Computed values

r²SCAN+rVV10 gives hexagonal AlB2 (0001) deposited on AlB2-type YSi2 (10-11) a work of interfacial separation of 1.89 J m-2, a shortest distance across the interface of 2.02 Å and a contact potential difference V_CPD of 1.40 eV.
r²SCAN predicts that AgSbOSe in P4/nmm has an energy above the hull (EAH) of 121 meV/atom, a cohesion energy of 3.27 eV/atom, a ρ of 7.45 g/cm³ and a spin-orbit-corrected formation energy per atom of -0.567 eV/atom.
r²SCAN+rVV10 predicts that Cs2ScRe(CN)6 in Fm-3m has an E_f of -0.53 eV/atom.
r²SCAN predicts that a-Al-Y-Si-O (cation ratio Al:Y:Si = 55:40:5) (remark: a learned potential made the glass) has a formation energy of -3.388 eV/atom.
r²SCAN predicts that Lu5Sn3O in P63/mcm has a reflectance dip wavelength of 690 nm and a reflectance at the local minimum of the reflection spectrum of 42 %.
r²SCAN predicts that HfZn2Al3 in Cmmm has a cell volume per atom of 16.0 Å^3/atom.
r²SCAN gives Gd2Sn2O7 in Fd-3m (at 300 K) a percentage ratio of third-order to harmonic forces under classical thermal sampling of 14, a four-phonon share of heat-carrying phonon scattering in per cent of 11 and a percentage contribution of tunneling to thermal conductivity of 11.
r²SCAN predicts that Zr4CoP in P4/mcc has a cell volume per atom of 18.6 Å^3/atom.
r²SCAN with HSE06 band edges predicts that Ba on the In site in BaIn2O4 in P21/m (site 2e at 0.35 0.25 0.87) has a (−/0) defect level above the top of the valence band of 1.17 eV and a (−/0) defect level below the bottom of the conduction band of 2.53 eV.
r²SCAN gives BaSi6N8 in Imm2 a frequency of the highest polar LO mode of 1191 cm-1.
r²SCAN gives MgRu2O5 in C2/m a ρ of 6.19 g/cm³, an energy above the convex hull of competing phases of 48 meV/atom, a cohesion energy of 5.15 eV/atom and a density of states at the Fermi level of 0.31 per eV per atom.
r²SCAN predicts that Rb2Li2SiO4 in P-1 has an ε_∞ of 2.62, an ionic contribution to the dielectric constant of 5.55, a refractive index of 1.62, a Δn of 0.021, a R (below E_g) of 0.056 and an electronic dipole polarizability of 10.7 Å³ per formula unit.